the monoclinic HfNbO₄(201) surface in C2/m was studied in r2SCAN, where its surface ionisation energy equals 4.97 eV. the monoclinic ordered SiSe₀.₅S₁.₅(401̄) surface in Cm (terminated by S over Se, from the bulk band edges) was studied in HSE06, where its surface ionisation energy equals 6.63 eV.